Computed values

| Formula | Symmetry | Theory | Electrons per atom (filled shells, Ba 5p) | Band centre from the Fermi level (filled shells, Ba 5p) [eV] | Electrons per atom (filled shells, Sn 5s) | Band centre from the Fermi level (filled shells, Sn 5s) [eV] | Electrons per atom (filled shells, Sn 5p) | Electrons per atom (filled shells, P 3p) |
|---|---|---|---|---|---|---|---|---|
| BaSnP | P4/nmm | r2SCAN+rVV10 | 6.0 | -13.15 | 1.6 | -7.06 | 2.5 | 4.5 |